DFT results

When F-43m GaN(111)A on P63/mmc WSe2(0001) is calculated with r2SCAN+rVV10 with HSE06 band edges, the valence-band offset (GaN minus WSe₂) is -0.343 eV and the conduction-band offset (GaN minus WSe₂) is 1.24 eV. When Pnma GaO2H(100) on P63/mmc MoTe2(0001) is calculated with r2SCAN+rVV10 with HSE06 band edges, the valence-band offset (GaO₂H minus MoTe₂) is -3.53 eV and the conduction-band offset (GaO₂H minus MoTe₂) is 0.782 eV. When the Ama2 Sr₂SnS₄ (010)/Amm2 BaTiO₃ (010) heterojunction is calculated with r2SCAN+rVV10 with HSE06 band edges, the valence-band offset (Sr₂SnS₄ minus BaTiO₃) is 1.79 eV and the conduction-band offset (Sr₂SnS₄ minus BaTiO₃) is 1.86 eV. We ran r2SCAN+rVV10 with dielectric-dependent hybrid r2SCAN band edges on the F-43m InAs (110)/F-43m CdS (110) heterojunction and found that its valence-band offset (InAs minus CdS) is 1.65 eV. We ran r2SCAN+rVV10 with HSE06 band edges on P4/nmm SrTiN2(001) on I4/mmm Rb2HgO2(101) and found that its valence-band offset (SrTiN₂ minus Rb₂HgO₂) is 2.50 eV and its conduction-band offset (SrTiN₂ minus Rb₂HgO₂) is 1.02 eV. We ran r2SCAN+rVV10 with HSE06 band edges on the Pn-3m Cu₂O (110)/Pnma Sr₃SiO (001) heterojunction, lattice match 2 and found that its valence-band offset (Cu₂O minus Sr₃SiO) is -1.80 eV and its conduction-band offset (Cu₂O minus Sr₃SiO) is -0.528 eV. When the Immm K₂PtS₂ (011)/Fm-3m SrF₂ (111) heterojunction is calculated with r2SCAN+rVV10 with HSE06 band edges, the valence-band offset (K₂PtS₂ minus SrF₂) is 5.22 eV and the conduction-band offset (K₂PtS₂ minus SrF₂) is -1.44 eV. When the I-42d CuGaTe₂ (110)/I-42d CdSnP₂ (110) heterojunction is calculated with r2SCAN+rVV10 with HSE06 band edges (remark: not checked against measurements), the valence-band offset (CuGaTe₂ minus CdSnP₂) is 0.52 eV and the conduction-band offset (CuGaTe₂ minus CdSnP₂) is 0.52 eV. When the Fm-3m HfO₂ (110)/Fm-3m BaO (100) heterojunction is calculated with r2SCAN+rVV10 with HSE06 band edges, the valence-band offset (HfO₂ minus BaO) is -0.745 eV and the conduction-band offset (HfO₂ minus BaO) is 1.46 eV. We ran r2SCAN+rVV10 with HSE06 band edges on P-4m2 AlGaAs2(112) [zincblende (110)] on Ia-3 La2O3(110) and found that its valence-band offset (AlGaAs₂ minus La₂O₃) is 2.82 eV and its conduction-band offset (AlGaAs₂ minus La₂O₃) is -0.34 eV. We ran r2SCAN+rVV10 with HSE06 band edges on the Amm2 BaTiO₃ (100)/R-3m LaCuO₂ (01-12) heterojunction and found that its valence-band offset (BaTiO₃ minus LaCuO₂) is -1.61 eV and its conduction-band offset (BaTiO₃ minus LaCuO₂) is -1.91 eV. When the P6₃/mmc K₃P (0001)/P6₃/mmc MoTe₂ (0001) heterojunction is calculated with r2SCAN+rVV10 with HSE06 band edges, the valence-band offset (K₃P minus MoTe₂) is 0.644 eV and the conduction-band offset (K₃P minus MoTe₂) is 0.308 eV. When the P4/nmm SmSF (001)/Fm-3m Na₂S (111) heterojunction is calculated with r2SCAN+rVV10 with HSE06 band edges (remark: 4f levels left out), the valence-band offset (SmSF minus Na₂S) is -1.50 eV and the conduction-band offset (SmSF minus Na₂S) is -3.04 eV. When the P4₂/mnm SnO₂ (110)/C2/m In₂Si₂O₇ (010) heterojunction is calculated with r2SCAN+rVV10 with HSE06 band edges, the valence-band offset (SnO₂ minus In₂Si₂O₇) is -2.16 eV and the conduction-band offset (SnO₂ minus In₂Si₂O₇) is -4.08 eV. We ran r2SCAN+rVV10 with HSE06 band edges on the F-43m AlP (110)/R-3m RbLaO₂ (10-14) heterojunction and found that its valence-band offset (AlP minus RbLaO₂) is 0.270 eV and its conduction-band offset (AlP minus RbLaO₂) is -2.21 eV. We ran r2SCAN+rVV10 with HSE06 band edges on the I-42d ZnSiAs₂ (100)/F-43m ZnS (100) heterojunction, lattice match 2 (remark: not checked against measurements) and found that its valence-band offset (ZnSiAs₂ minus ZnS) is 1.21 eV and its conduction-band offset (ZnSiAs₂ minus ZnS) is -0.50 eV. When the Fm-3m BaO (100)/Pnma Sr₂Ge (001) heterojunction is calculated with r2SCAN+rVV10 with HSE06 band edges, the valence-band offset (BaO minus Sr₂Ge) is -3.01 eV and the conduction-band offset (BaO minus Sr₂Ge) is -0.565 eV. When P4/nmm LaOCl(001) on P63/mmc MoSe2(0001) is calculated with r2SCAN+rVV10 with HSE06 band edges, the valence-band offset (LaOCl minus MoSe₂) is -2.59 eV and the conduction-band offset (LaOCl minus MoSe₂) is 1.61 eV. When the I-42d AgGaSe₂ (110)/Pnma SrSnO₃ (001) heterojunction is calculated with r2SCAN+rVV10 with HSE06 band edges, the valence-band offset (AgGaSe₂ minus SrSnO₃) is 2.34 eV and the conduction-band offset (AgGaSe₂ minus SrSnO₃) is 0.15 eV. We ran r2SCAN+rVV10 with HSE06 band edges on the Fm-3m LiH (100)/P6₃/mmc InSe (0001) heterojunction and found that its valence-band offset (LiH minus InSe) is 0.49 eV and its conduction-band offset (LiH minus InSe) is 3.34 eV. We ran r2SCAN+rVV10 with HSE06 band edges on the P2₁/c HfO₂ (10-1)/R-3m MgCN₂ (01-12) heterojunction and found that its valence-band offset (HfO₂ minus MgCN₂) is -0.68 eV and its conduction-band offset (HfO₂ minus MgCN₂) is -0.04 eV. When the F-43m GaSb (110)/P-4m2 AlInAs₂ (100) [zincblende (110)] heterojunction is calculated with r2SCAN+rVV10 with HSE06 band edges (remark: not checked against measurements), the valence-band offset (GaSb minus AlInAs₂) is 0.90 eV and the conduction-band offset (GaSb minus AlInAs₂) is 0.12 eV. We ran r2SCAN+rVV10 with HSE06 band edges on P-4m2 InGaP2(001) [zincblende (100)] on Cmcm AgCuS(010) and found that its valence-band offset (InGaP₂ minus AgCuS) is 0.289 eV and its conduction-band offset (InGaP₂ minus AgCuS) is 0.941 eV. We ran r2SCAN+rVV10 with HSE06 band edges on the P2₁/c BaO₂H₂ (001)/R-3m Sb₂Te₃ (0001) heterojunction and found that its valence-band offset (BaO₂H₂ minus Sb₂Te₃) is -1.58 eV and its conduction-band offset (BaO₂H₂ minus Sb₂Te₃) is 4.69 eV. When the Pm-3m CsCl (110)/Pnma Sb₂Se₃ (100) heterojunction is calculated with r2SCAN+rVV10 with HSE06 band edges, the valence-band offset (CsCl minus Sb₂Se₃) is -1.75 eV and the conduction-band offset (CsCl minus Sb₂Se₃) is 3.50 eV. We ran r2SCAN+rVV10 with HSE06 band edges on the Cmc2₁ Bi₂SiO₅ (110)/I-42d MgGeP₂ (110) heterojunction and found that its valence-band offset (Bi₂SiO₅ minus MgGeP₂) is -2.11 eV and its conduction-band offset (Bi₂SiO₅ minus MgGeP₂) is -0.459 eV. When the I-4 ZnAl₂Te₄ (100)/F-43m ZnTe (100) heterojunction is calculated with r2SCAN+rVV10 with HSE06 band edges, the valence-band offset (ZnAl₂Te₄ minus ZnTe) is -0.27 eV and the conduction-band offset (ZnAl₂Te₄ minus ZnTe) is -0.11 eV. We ran r2SCAN+rVV10 with dielectric-dependent hybrid r2SCAN band edges on the F-43m BeTe (110)/I-42d CuAlSe₂ (110) heterojunction and found that its valence-band offset (BeTe minus CuAlSe₂) is 0.46 eV. We ran r2SCAN+rVV10 with HSE06 band edges on the Cmc2₁ Bi₂SiO₅ (110)/R-3m RbTmO₂ (10-11) heterojunction (remark: 4f levels left out) and found that its valence-band offset (Bi₂SiO₅ minus RbTmO₂) is -0.343 eV and its conduction-band offset (Bi₂SiO₅ minus RbTmO₂) is -1.72 eV. We ran r2SCAN+rVV10 with HSE06 band edges on the Fm-3m Li₂O (111)/P-3m1 BaMg₂Bi₂ (0001) heterojunction and found that its valence-band offset (Li₂O minus BaMg₂Bi₂) is -3.09 eV and its conduction-band offset (Li₂O minus BaMg₂Bi₂) is 3.01 eV. When the P4/nmm LaCuOS (001)/Cmc2₁ SrBi₂Ta₂O₉ (100) heterojunction is calculated with r2SCAN+rVV10 with HSE06 band edges, the valence-band offset (LaCuOS minus SrBi₂Ta₂O₉) is 2.53 eV and the conduction-band offset (LaCuOS minus SrBi₂Ta₂O₉) is 1.65 eV. We ran r2SCAN+rVV10 with HSE06 band edges on the Cmcm Ta₃N₅ (110)/Cmc2₁ Bi₂GeO₅ (100) heterojunction and found that its valence-band offset (Ta₃N₅ minus Bi₂GeO₅) is 1.55 eV.